Simulation summary

When ZrMoN2 [P3m1, no. 156] is calculated with PET-OMat-S (machine-learned potential), the cell volume is 133.1 Å³, the number of atoms in the cell is 12 and the volume per atom is 11.10 Å³.
When SnGe [P63mc, no. 186] is calculated with PBE, the conventional cell volume is 119.8 Å³ and the number of formula units Z is 2.
We ran LDA on BaGeAs [P-6m2] and found that its volume of the unit cell (3 atoms) is 81.34 Å³.
When Ag3Al [Fm-3m] is calculated with LAK, the volume of the unit cell (16 atoms) is 291.3 Å³ and the volume per atom is 18.21 Å³.
When Rb7V2Cl11 [C2/m, no. 12] is calculated with r2SCAN+rVV10, the unit-cell volume (Z = 2) is 1112 Å³.
We ran PBE on La2VGe6 [C2/m, no. 12] and found that its conventional cell volume is 779.4 Å³ and its number of atoms in the cell is 36.
When TaTi3C2V2 [Pmm2, no. 25] is calculated with MS0, the volume of the conventional unit cell is 113.5 Å³, the number of formula units Z is 1 and the volume per atom is 14.18 Å³.
We ran PET-OMat-S (machine-learned potential) on Ti3NbSi2 [Cmme, no. 67] and found that its unit cell volume is 380.2 Å³ and its number of formula units Z is 4.